[SevenNet-0 (machine-learned potential)] Ag2NbO6V (space group Fm-3m, No. 225): longitudinal wave velocity of the polycrystalline aggregate = 6.367 km/s, v_t (polycrystal) = 2.954 km/s, θ_D from elastic constants = 431.7 K